[r²SCAN+rVV10] cubic Li2CuGe (space group No. 216): modulus of rigidity = 49 GPa, Young's modulus of elasticity = 120 GPa
[DFT-r2SCAN] tetragonal Mg2VNi9 (space group No. 123): modulus of rigidity = 91.8 GPa, Young's modulus of elasticity = 234 GPa, Poisson's ratio (μ) = 0.28, ρ = 7.62 g cm⁻³, bulk modulus B = 174 GPa, universal anisotropy index A^U = 1.0
[DFT-r2SCAN] tetragonal Co5Rh4Be3 (space group No. 123): modulus of rigidity = 108 GPa, Young's modulus of elasticity = 279 GPa
[DFT-r2SCAN] orthorhombic La3HgO (space group No. 74): modulus of rigidity = 27 GPa, Young's modulus of elasticity = 72 GPa